DFT results

- Fm-3m ZrO2(110), distorted by relaxation, on Fm-3m Al(110), which rearranged: r²SCAN+rVV10 (remark: this method missed its lab check) out-of-plane static dielectric constant of the film material (bulk value) 37.8, bulk high-frequency dielectric constant of the film material along the film normal 5.33